Calculated properties

Calculations on tetragonal NaYTe4O10 in P42/nbc, no. 133 with revPBE yield a formation energy from the elements of -1.4 eV atom⁻¹.
Calculations on monoclinic Na2LuScSeS3 in Pm, no. 6 with MACE-MPA-0 (machine-learned potential) yield a formation energy from the elements of -1.8 eV atom⁻¹.
With r2SCAN+rVV10, we obtain for hexagonal CsZnAs in P-6m2, no. 187 a formation energy from the elements of -0.6 eV atom⁻¹.
With r²SCAN, we obtain for monoclinic Ca3Au4Zn2 in C2/m, no. 12 a formation energy from the elements of -0.7 eV atom⁻¹.